Simulation summary

FePd₈ (I4/mmm, No. 139)
functional: r2SCAN
450 nm reflectance: 67 %
550 nm reflectance: 71 %
633 nm reflectance: 73 %
650 nm reflectance: 74 %